First-principles data

Crystal & Symmetry & System & Theory & Result \\
\hline
HfZrN & P3m1 & (101̄1) face & RPBE & adsorption energy of H by RPBE -1.35 eV; adsorption energy of OH by RPBE -2.423 eV; adsorption energy of H less that of OH by RPBE 1.08 eV \\
Mg7In2 & P-31m & (2-1-11) surface & RPBE & adsorption energy of H by RPBE -0.08 eV \\
Y₃GaO & Pnma & (100) face, slab: large & RPBE & adsorption energy of H by RPBE -1.06 eV \\
MnIr₂ & Cm & (201̄) face & RPBE & adsorption energy of H by RPBE -0.637 eV \\
η-carbide-type Ti₄Cu₂O & - & (111) face & RPBE & adsorption energy of H by RPBE -0.99 eV; adsorption energy of CH3 by RPBE -0.18 eV; adsorption energy of H less that of CH3 by RPBE -0.81 eV \\